First-principles data

| formula | symmetry | functional | result |
|---|---|---|---|
| rhombohedral LiHgSCl | R3m | r2SCAN+rVV10 | conventional cell volume (hexagonal axes, 12 atoms) 285.5 Å³ |
| tetragonal Sr2GeO4 | I4/mmm | r²SCAN | conventional cell volume 182.5 Å³; number of formula units Z 2 |
| rhombohedral CaAg8Te6 | R-3 | r2SCAN+rVV10 | volume of the unit cell (hexagonal axes, 45 atoms) 1139 Å³; volume per atom 25.32 Å³ |
| B2 LuMg | Pm-3m | PBE | volume of the conventional unit cell (2 atoms) 51.37 Å³ |
| orthorhombic HgZn2S3 | Cmc21 | r2SCAN+D4 | volume of the unit cell 510.2 Å³; number of atoms in the cell 24 |
| monoclinic SiSbTe3 | Cm | rev-vdW-DF2 | volume of the conventional unit cell (Z = 2) 290.4 Å³ |
| TaMo2 | Fd-3m | r2SCAN+rVV10 | conventional cell volume (24 atoms) 403.7 Å³ |
| trigonal CaSbAsO6 | P312 | PBEsol | volume of the conventional unit cell 112.4 Å³; number of atoms in the cell 9; volume per atom 12.48 Å³ |